Computed values

r²SCAN gives tetragonal La2Pt3ZnP4 (space group P-4m2, #115) an interband ε2 (3 eV) of 15 and an interband ε2 (5 eV) of 8.9. r²SCAN predicts that ScPd12In3 (space group P4/mmm) has an interband ε2 (3 eV) of 12 and an interband ε2 (5 eV) of 5.7. r²SCAN gives tetragonal BaZn2Al6 (space group P4/mmm, #123) an interband ε2 (3 eV) of 10 and an interband ε2 (5 eV) of 2.7. r²SCAN predicts that hexagonal Ti2Zn2GaAl (space group P-6m2, #187) has an interband ε2 (3 eV) of 14 and an interband ε2 (5 eV) of 21.